cubic ZrPt3B (No. 221) was studied in rSCAN, where its cell volume equals 77.17 Å³ and its number of atoms in the cell equals 5.
Within EAM (force field), monoclinic Co4Cu5Ni (No. 10) is found to have a cell volume V of 114.1 Å³, a number of formula units Z of 1 and a volume per atom of 11.41 Å³.
orthorhombic Ca3Hf2O7 (No. 36) was studied in HSE06, where its cell volume V equals 639.8 Å³ and its number of formula units Z equals 4.
Within TPSS, tetragonal AlW7 (No. 123) is found to have a unit-cell volume (8 atoms) of 124.5 Å³ and a volume per atom of 15.56 Å³.
Within r2SCAN, orthorhombic Pd3Pb2Te (No. 63) is found to have a conventional cell volume of 526.6 Å³ and a number of atoms in the cell of 24.
tetragonal CsV2OS2 (No. 123) was studied in r2SCAN, where its cell volume equals 119.3 Å³ and its number of formula units Z equals 1.
tetragonal Ba2CoH5 (No. 107) was studied in r2SCAN, where its unit cell volume equals 244.2 Å³ and its number of atoms in the cell equals 16.
Cs16Ag7Nd8MgBr48 (Fm-3m) was studied in HSEsol, where its conventional cell volume equals 11590 Å³ and its number of formula units Z equals 4.